First-principles data

According to TM, GaCdIr2 (space group Fm-3m) has a unit-cell volume (Z = 4) of 240.3 Å³. At the SevenNet-l3i5 (machine-learned potential) level, BiAsO4 (space group Cmmm) shows a unit cell volume of 158.0 Å³, a number of formula units Z of 2 and a volume per atom of 13.17 Å³. At the r2SCAN+rVV10 level, CrMgCs2Cl6 (space group C2/m) shows a cell volume of 548.4 Å³ and a number of atoms in the cell of 20. At the rev-vdW-DF2 level, Ge4Si (space group C2/m) shows a unit cell volume of 465.9 Å³ and a number of atoms in the cell of 20.